Computed values

| Formula | Space group | Case | Theory | ħω_max [meV] |
|---|---|---|---|---|
| WTi | Amm2 | - | PBEsol + spin-orbit coupling | 36 |
| calcium oxide | - | electrons | PBEsol on HSE06 bands | 71 |